Al₂GeO₅(100) surface [Cmcm, #63], Al₂GeO₅-terminated, with Al₂GeO₅ beneath | DFT (r2SCAN) | shift of the outer Al atoms toward the vacuum, relative to the slab midplane -0.09 Å | shift of the outer Ge atoms toward the vacuum, relative to the slab midplane -0.07 Å